When trigonal CsAgHfF6 (P312) is calculated with PET-MAD-S 1.6 (machine-learned potential), the volume of the unit cell (Z = 1) is 196.1 Å³ and the volume per atom is 21.79 Å³.
When orthorhombic Cs2OsO4F2 (Cmc21) is calculated with r²SCAN, the volume of the unit cell is 707.4 Å³ and the number of formula units Z is 4.
We ran r²SCAN on IrN2 (P21/c) and found that its cell volume V is 109.9 Å³ and its number of formula units Z is 4.
When B2 TiPt (Pm-3m) is calculated with MEAM (force field), the unit cell volume is 32.16 Å³ and the number of atoms in the cell is 2.
When Ta3Ga2N (P4132) is calculated with r²SCAN, the unit cell volume (Z = 4) is 340.1 Å³.
We ran GGA-PBEsol on rhombohedral Ga4AlP2As3 (R3m) and found that its unit-cell volume (hexagonal axes) is 650.0 Å³ and its number of formula units Z is 3.
When Cr2SeTe (P-3m1) is calculated with PET-OMat-S (machine-learned potential), the unit cell volume (8 atoms) is 171.1 Å³ and the volume per atom is 21.38 Å³.
We ran GGA-PBEsol on monoclinic Ge2SiN4 (P21/m) and found that its conventional cell volume (Z = 2) is 163.8 Å³.